crystal & symmetry & method & Sommerfeld coefficient [mJ/(mol K²)] \\
\hline
dinickel phosphide (Ni2P) & P4$_{2}$/mnm & PBEsol+DMFT & 6.417 \\
In$_{3}$Ni$_{2}$CuMg$_{3}$ & P-62m & PBEsol+DMFT & 7.056 \\
MnHf$_{3}$Sc$_{3}$Te$_{2}$ & P-62m & PBEsol+DMFT & 30.483 \\
ScNiGa2 & Cmcm & PBEsol+DMFT & 3.436 \\